First-principles data

Compound  Symmetry  Method  Remark  Result
glassy aluminum zirconium oxide (Al0.75Zr0.25O1.625)  -  r2SCAN+rVV10  a learned potential made the glass  mass density (ρ) 3.845 g/cc; Young's modulus 145.230 GPa; mean cationic coordination number ⟨CN⟩ 4.996; bond length (mean) 1.909 Å; E_form -3.331 eV/atom
Li4Ni3MnP4O16  Pm  Boltzmann equation in r2SCAN+U  -  relative contribution of phonon coherences to the lattice thermal conductivity at 300 K (BTE, r2SCAN+U) 13.65 %; average frequency-normalised phonon broadening at 300 K from r2SCAN+U Boltzmann transport calculations 4.07 %